First-principles data

formula	space group	method	remark	result
SnGe2N4	Pm	PBE	-	cell volume V (14 atoms) 195.8 Å³; volume per atom 13.99 Å³
GaIn2Fe6Ti3	Immm	r2SCAN	doubtful	volume of the unit cell 349.0 Å³; number of formula units Z 2; volume per atom 14.54 Å³
SnMgBr6	R-3	r2SCAN	-	unit cell volume (hexagonal axes) 691.0 Å³; number of atoms in the cell 24
AgCu2SbTe4	I-4	HSEsol	-	cell volume (16 atoms) 458.2 Å³